Crystal; Symmetry; Functional; Result
CaTl2Te4; Cccm; PET-OMAD-S (machine-learned potential); "volume of the conventional unit cell 928.3 Å³; number of atoms in the cell 28"
chalcopyrite CuAlSe2; I-42d; r2SCAN+rVV10; conventional cell volume (Z = 4) 341.6 Å³
B2 RuZr; Pm-3m; DFT (r2SCAN); unit cell volume (Z = 1) 34.64 Å³
Sr3Mg2Sb4; C2/m; DFT (r2SCAN); cell volume V (18 atoms) 580.2 Å³
BaBi2O6; P-31m; DFT-LDA; "volume of the conventional unit cell 151.9 Å³; number of atoms in the cell 9"
HfSSe; C2/m; r2SCAN+D3(BJ); "cell volume 285.7 Å³; number of formula units Z 4"
YSc6InN8; Pmm2; MACE-MPA-0 (machine-learned potential); unit cell volume (16 atoms) 193.7 Å³
LaAgMgCd4; P4/mmm; WC; cell volume V (7 atoms) 170.1 Å³
BaMo2O4; Cmcm; DFT (PBEsol); unit cell volume (28 atoms) 341.3 Å³
PdTe; Cmcm; PET-MAD-S 1.6 (machine-learned potential); "volume of the conventional unit cell (Z = 4) 175.2 Å³; volume per atom 21.90 Å³"
Al7P4As2Sb; Cm; GFN1-xTB (tight binding); unit-cell volume (28 atoms) 610.9 Å³
PaOs; Pm-3m; DFT (r2SCAN); "volume of the unit cell 40.44 Å³; number of atoms in the cell 2"
TaNb2W3; P2/m; PET-MAD-S 1.6 (machine-learned potential); "unit-cell volume 101.4 Å³; number of atoms in the cell 6; volume per atom 16.89 Å³"
InN; F-43m; PBEsol+D3(BJ); unit cell volume (8 atoms) 121.2 Å³
CaSnSi2O7; C2; rigid-ion Morse (force field); unit-cell volume (Z = 2) 270.0 Å³
Sr8AsP3I4; R-3m; r2SCAN+rVV10; "conventional cell volume (hexagonal axes) 1654 Å³; number of formula units Z 3"
PbLu2I2; P-3m1; optB86b-vdW; "unit cell volume (Z = 1) 168.9 Å³; volume per atom 33.77 Å³"
Zr2ScIr6Co3; C2/m; DFT (r2SCAN); "cell volume V (Z = 2) 358.9 Å³; volume per atom 14.96 Å³"
IrGe; Pnma; DFT (r2SCAN); unit cell volume (8 atoms) 125.0 Å³
C16H22Fe3N2O20P4; P-1; r2SCAN+rVV10; "volume of the conventional unit cell 651.2 Å³; number of atoms in the cell 67"
KLi2Bi; Pmmn; hybrid DFT (HSE06); "unit cell volume 232.5 Å³; number of formula units Z 2; volume per atom 29.06 Å³"
LaZnSbN; R3m; r2SCAN+D3(BJ)-ATM+SOC; "cell volume V (hexagonal axes) 273.7 Å³; number of atoms in the cell 12"
CsYW2O8; P-3m1; hybrid DFT (HSE06); "unit cell volume 264.9 Å³; number of atoms in the cell 12"
ScGaS3; C2/c; DFT (r2SCAN); volume of the conventional unit cell (40 atoms) 850.4 Å³